Within r2SCAN+rVV10, Bi8GaB23S48 in P1, triclinic is found to have a cell volume V (80 atoms) of 1748 Å³. Within r2SCAN meta-GGA, Au2AgSn in P-6m2, hexagonal is found to have a cell volume V of 87.14 Å³ and a number of atoms in the cell of 4. Within r2SCAN meta-GGA, Ba2RhTaO6 in Fm-3m is found to have a cell volume V (40 atoms) of 533.1 Å³. Sr2Rh2Ge in Fdd2, orthorhombic was studied in r2SCAN meta-GGA, where its cell volume V (40 atoms) equals 929.2 Å³. germanium dioxide in C2/c, monoclinic was studied in DFT (PBE), where its cell volume V (Z = 8) equals 397.4 Å³. Within PET-OMAD-S (machine-learned potential), Sc6Sb5Se in C2/m, monoclinic is found to have a cell volume V (24 atoms) of 567.7 Å³. Ba8Sn4S15 in Pca21 was studied in HSE06 hybrid DFT, where its cell volume V (Z = 8) equals 6370 Å³. Within DFT (PBE), zinc fluoride in P-3m1, trigonal is found to have a cell volume V (3 atoms) of 45.21 Å³ and a volume per atom of 15.07 Å³. BiMn2O6 in P-31m was studied in r2SCAN+rVV10, where its cell volume V (Z = 1) equals 99.00 Å³ and its volume per atom equals 11.00 Å³. Within DFT (PBEsol), Hf2Pt2AlBi in I-42d is found to have a cell volume V of 497.4 Å³ and a number of formula units Z of 4. Within r2SCAN meta-GGA, AgTlSe in Pnma, orthorhombic is found to have a cell volume V of 297.3 Å³ and a number of atoms in the cell of 12. Within r2SCAN meta-GGA, Zr5Mn4Ni in P4/mmm, tetragonal is found to have a cell volume V of 183.4 Å³ and a number of atoms in the cell of 10.